Calculated properties

zinc-blende GaP (F-43m), at 1.5 GPa
functional: GGA-PBE
m_e*: 0.32 m0
measured: GaP (F-43m) at ambient pressure: electron mass 0.34 m_e (minimum on [100] axis, liquid-helium temperature)

AgNCO (R3m), at the lattice parameters of NaNCO
functional: GGA-PBE
m_e*: 0.70 m0

CdTe, under biaxial strain of +0.5% in the (001) plane
functional: WC
m_e*: 0.05 m0
measured: unstrained CdTe (F-43m): electron mass 0.11 m_e (density-of-states)

chalcopyrite AgFeSe₂
functional: r²SCAN
m_e*: 1.62 m0

SrAl2TiO6 (R32)
functional: GGA-PBEsol
remark: doubtful
m_e*: 1.56 m0

TlSbO₃ (P3̄1c)
functional: r²SCAN
m_e*: 1.24 m0

In₄Ga₃ScN₈ (Pm)
functional: DFT-LDA
m_e*: 0.09 m0

Sc₂GaN₃ (Immm)
functional: WC
m_e*: 0.37 m0

LaYCu₂O₄ (P2/m)
functional: rSCAN
m_e*: 0.68 m0

oldhamite (CaS)
functional: r²SCAN
m_e*: 0.41 m0

NaSbF₆ (Fm3̄m), +1.5% [111] uniaxial strain
functional: TPSS
m_e*: 0.97 m0

In₆P₅As (P4̄m2)
functional: GGA-PBEsol
m_e*: 0.03 m0

TiSn₂S₆ (C2/m)
functional: r²SCAN
remark: doubtful
m_e*: 0.81 m0

TaSbO₄ (C2/c)
functional: r²SCAN
m_e*: 0.56 m0

ZnO
functional: PBE+D3(BJ)
m_e*: 0.15 m0
measured: electron mass 0.28 m_e (wurtzite, isotropic)

Cs₂TlSbI₆ (Fm3̄m)
functional: r²SCAN
m_e*: 0.24 m0